1. Ba3Y2O6 (I4/mmm): diffusion Monte Carlo on cohesion (with LDA's fixed nodes) cohesive energy by diffusion Monte Carlo 6.11 eV per atom
2. Bi2Ru2O7 pyrochlore, double counting: following, bands: pbesol, kelvin: 600: PBEsol+DMFT at 600 K with no U on the anions magnetic ions' share of the states at the poorer edge of the gap by DMFT, taken as 0 if there is no gap or a wide band sets it 0.00 %
3. Ca9Fe2N8 (C2/m): DFT-r2SCAN mean Bader charge (Ca) 1.40 e, mean Bader charge (Fe) 0.81 e, mean Bader charge (N) -1.71 e
4. Cs2K3NaBr6 (C2/m): r2SCAN+SOC r2SCAN gap with the coupling 4.73 eV
5. Ni2Cu6Au (R-3m): DFT-r2SCAN states at Fermi level with spin-orbit coupling 0.42 per eV per atom
6. ScZr2InC (P4/mmm): DFT-r2SCAN permittivity at 633 nm (ε1) 18, permittivity at 633 nm (ε2) 16
7. AgZnF3 (Cmcm): DFT-r2SCAN energy above hull 55 meV/atom, cohesive energy 3.37 eV/atom, density 5.78 g/cm³
8. CaAlO(BO3) (Ccc2): DFT-r2SCAN (remark: signs depend on the cell's orientation) piezoelectric strain coefficient (d15) 0.7 pC/N, piezoelectric strain coefficient (d24) 7.0 pC/N, piezoelectric strain coefficient (d31) 0.6 pC/N, piezoelectric strain coefficient (d32) 4.9 pC/N, piezoelectric strain coefficient (d33) -2.0 pC/N
9. SrIrPd (Imma): DFT-HSE06 lowest optical phonon at the zone centre (negative if imaginary) 90.54 cm⁻¹
10. La2CuPtO6 (C2/m): DFT-r2SCAN bulk over shear modulus 4.29, longitudinal sound speed 4.89 km/s, transverse sound speed 2.06 km/s, mean sound speed 2.33 km/s, Debye temperature 298 K, minimum lattice thermal conductivity 0.93 W/(m K)
11. Li3MnO4 (Pmn21): r2SCAN+U formation energy -2.0 eV per atom
12. ZrRu4Si2 (Pnma): DFT-HSE06 computed least direct gap 0.06 eV, computed band gap with spin-orbit coupling 0.00 eV